Computed values

MgPo (magnesium polonide) in P63mc, type: rock salt | the RPA on a second structure type (on r²SCAN's orbitals) | RPA total energy of the NaCl-type polymorph relative to this structure 37 meV per atom